Computed values

| Crystal | Space group | Functional | Remark | Result |
|---|---|---|---|---|
| Cs2BiHgI6 | P21/c | r2SCAN+rVV10 | - | net magnetic moment per formula unit 0.00 μB |
| Li2La3Se4 | No. 166 | r2SCAN+rVV10 | - | total magnetic moment per formula unit 0.00 μB |
| Nb5Mo4Fe | No. 123 | r2SCAN meta-GGA | - | total spin moment 0.83 μB per formula unit |
| Ag2MnFeO3 | No. 19 | PBE+U | another spin order may be lower | total spin moment 1.00 μB/formula unit |